Computed values

ScNi$_2$Si$_2$ (I4/mmm) was studied in r2SCAN meta-GGA, where its formation energy from the elements equals -0.81 eV/atom.
Li$_4$BeN$_2$ (R$\bar{3}$m) was studied in r2SCAN meta-GGA, where its formation energy from the elements equals -0.70 eV/atom.
Within GGA-PBE, HfCoB (Pnma) is found to have a formation energy from the elements of -0.60 eV/atom.
ReFeP (Pnma) was studied in r²SCAN+rVV10, where its formation energy from the elements equals -0.29 eV/atom.
ZrZnAl$_2$ (P4/mmm) was studied in r2SCAN meta-GGA, where its formation energy from the elements equals -0.52 eV/atom.
AlBNP (R3m) was studied in DFT-LDA, where its formation energy from the elements equals -0.94 eV/atom.
Within PET-MAD-S 1.6 (machine-learned potential), Ag$_2$CuSn (I$\bar{4}$m2) (remark: doubtful: it relaxed to a cell whose proportions differ from the given one's by over 8%) is found to have a formation energy from the elements of 0.11 eV/atom.
BaRuB (P4/nmm) was studied in GGA-PBEsol, where its formation energy from the elements equals -0.22 eV/atom.